Computed values

- Fm-3m ZrC(100) on I4/mmm ZrH2(112): r2SCAN+rVV10 work of separation 2.80 J/m², shortest distance across 2.25 Å, contact potential 0.885 eV
- Pd3B (001) [Pnma] on a K (110) [Im-3m] substrate: r2SCAN+rVV10 work of separation 1.42 J/m², shortest distance across 3.09 Å, contact potential 2.63 eV